tetragonal Sr$_3$Ru$_2$O$_7$
functional: PET-OMat-S (machine-learned potential)
volume of the unit cell: 322.2 Å³
number of atoms in the cell: 24

Cs$_3$CuO$_3$ in Cmcm
functional: r2SCAN+rVV10
volume of the unit cell: 676.8 Å³
number of atoms in the cell: 28

HfC in P63mc
functional: PET-OMat-S (machine-learned potential)
volume of the unit cell (8 atoms): 122.1 Å³

Mn2CoBe3 in P63/mmc
functional: r²SCAN
volume of the unit cell (Z = 2): 118.3 Å³